DFT results

triclinic C2H6PONSCl2 (P-1) by r2SCAN+rVV10 → energy above the convex hull 305 meV per atom, atomisation energy per atom 3.68 eV atom⁻¹, crystal density 1.80 g/cm³
monoclinic Al2O7V2 (C2/c) by r2SCAN+U → energy above the convex hull 80 meV per atom, crystal density 3.54 g/cm³